Calculated properties

Compound; Symmetry; Case; Method; Remark; Formation energy with Fermi level in mid gap [eV]
CsPrS2; R-3m; sulfur self-interstitial, in the growth that favours it most; r²SCAN+rVV10 with HSE06 band edges; -; 1.21
C17H16N2; P-1; hydrogen vacancy defect, site 2i at 0.44 0.54 0.37, in equilibrium with the phases into which the crystal would decompose; r²SCAN+rVV10 with HSE06 band edges; -; 1.66
Na2S2O3 (anhydrous sodium thiosulfate); P21/c; sulfur vacancy defect, site 4e at 0.29 0.1 0.48, in the growth that favours it most; r²SCAN with HSE06 band edges; -; 0.82
wurtzite MgSe; P63mc; Al on Mg's site, in the growth that favours it most; r²SCAN+rVV10 with HSE06 band edges; further charges may be stable; -0.28
BaLa2O4; Fd-3m; oxygen self-interstitial, in the growth that favours it most; r²SCAN with HSE06 band edges; -; 0.77
Sn(SO3)2 (stannic sulfite); P21/c; oxygen self-interstitial, in the growth that favours it most; r²SCAN with HSE06 band edges; further charges may be stable; 0.05
Bi2O2(SeO4); Ccce; hydrogen interstitial, in equilibrium with the phases into which the crystal would decompose; r²SCAN with HSE06 band edges; -; 0.76
ordered AlAs0.5P0.5; P-4m2; arsenic self-interstitial, in the growth that favours it most; r²SCAN with HSE06 band edges; further charges may be stable; 3.51
BaAl4S7; Pmn21; magnesium substitutional on aluminum, site 4b at 0.25 0.18 0.42, in the growth that favours it most; r²SCAN with HSE06 band edges; further charges may be stable; 0.35
CuAu-ordered Ga2SbAs; P-4m2; Ga vacancy, in the growth that favours it most; r²SCAN+rVV10 with HSE06 band edges; further charges may be stable; 1.72
wurtzite CdSe; P63mc; Ag on Cd's site, in the growth that favours it most; r²SCAN+rVV10 with HSE06 band edges; further charges may be stable; 0.65
Mg3WN4; Pmn21; praseodymium substitutional on magnesium, site 2a at 0 0.16 0, in the growth that favours it most; r²SCAN with HSE06 band edges; -; 0.75
Cu3PSe2S2; Pmn21; nitrogen substitutional on sulfur, in the growth that favours it most; r²SCAN with HSE06 band edges; -; 1.46
sinnerite (Cu6As4S9); -; nitrogen substitutional on sulfur, site 1a at 0.25 0.49 1.01, in the growth that favours it most; r²SCAN with HSE06 band edges; -; 1.90
ordered MgBr0.5Cl1.5; R-3m; oxygen substitutional on bromine, in the growth that favours it most; r²SCAN+rVV10 with HSE06 band edges; -; 1.50
CuNbS3; Pnma; fluorine substitutional on sulfur, site 4c at 0.42 0.25 0.67, in the growth that favours it most; r²SCAN with HSE06 band edges; further charges may be stable; 0.91
cubic disilver oxide; -; cadmium substitutional on silver, in equilibrium with the phases into which the crystal would decompose; r²SCAN with HSE06 band edges; further charges may be stable; 1.34
Ag2MgGeS4; I-4; N on S's site, in the growth that favours it most; r²SCAN with HSE06 band edges; -; 2.90
TeSeO4; Cc; nitrogen substitutional on oxygen, site 4a at 0.19 0.39 0.18, in the growth that favours it most; r²SCAN with HSE06 band edges; further charges may be stable; 3.00
Zn4V2O9; P21; zinc self-interstitial, in the growth that favours it most; r²SCAN with HSE06 band edges; -; 0.74
CaB4S7; Pmn21; boron vacancy defect, site 4b at 0.25 0.17 0.39, in the growth that favours it most; r²SCAN with HSE06 band edges; further charges may be stable; 1.20
BaCu6Ge2S8; Pbcm; barium-on-copper antisite defect, site 8e at 0.44 0.59 0.55, in the growth that favours it most; r²SCAN with HSE06 band edges; -; 1.60
Cd4SeS3; Pmn21; F on Se's site, in the growth that favours it most; r²SCAN+rVV10 with HSE06 band edges; -; 0.57
BaBiSbO6; P-31c; oxygen vacancy defect, in equilibrium with the phases into which the crystal would decompose; r²SCAN with HSE06 band edges; further charges may be stable; 1.64